Simulation summary

formula  space group  case  method  result
Cr₇Ge  Pm3̄  -1% biaxial strain in the (001) plane  DFT (PBEsol)  density of states N(E) averaged over approximately E_F ± 0.2 eV 0.902 states/eV per atom; energy difference ΔE with respect to the unstrained lattice 4.063 meV atom⁻¹; mean in-plane stress (negative in compression) -5.751 GPa
Ta₂VSi₂C₅  P3m1  -  OFR2  density of states N(E) averaged over approximately E_F ± 0.2 eV 0.406 states/eV per atom
Y4CoCuS2  Amm2  -3% biaxial strain in the (001) plane  DFT-LDA  density of states N(E) averaged over approximately E_F ± 0.2 eV 0.666 states/eV per atom
ZrIn₃  I4/mmm  -  WC  density of states N(E) averaged over approximately E_F ± 0.2 eV 0.363 states/eV per atom; average band velocity magnitude at E_F 6.247 10⁵ m/s
NbWMo₂  F4̄3m  -  DFT (PBEsol)  density of states N(E) averaged over approximately E_F ± 0.2 eV 0.431 states/eV per atom; average band velocity magnitude at E_F 7.406 10⁵ m/s; shear modulus (VRH average) 116.0 GPa; Hill Young's modulus E_H 303.8 GPa; elastic stiffness constant C11 466.4 GPa; elastic stiffness constant C12 165.0 GPa
EuRuAs  P4/nmm  -  HSE06+D3(BJ)  density of states N(E) averaged over approximately E_F ± 0.2 eV 0.353 states/eV per atom; spin polarisation in the vicinity of the Fermi level 14.11 %; shear modulus (VRH average) 49.66 GPa; Hill Young's modulus E_H 124.4 GPa; elastic stiffness constant C11 195.7 GPa; elastic stiffness constant C12 57.83 GPa
MgSc3In2  -  (10-10) film, about 9 Å thick ({211} on the underlying cubic axes)  v2-sregTM  density of states N(E) averaged over approximately E_F ± 0.2 eV 1.010 states/eV per atom
Zr₈C₃N₂  C2/m  (110)-oriented surface, 11.1 Å film  HSE06 hybrid DFT  density of states N(E) averaged over approximately E_F ± 0.2 eV 0.478 states/eV per atom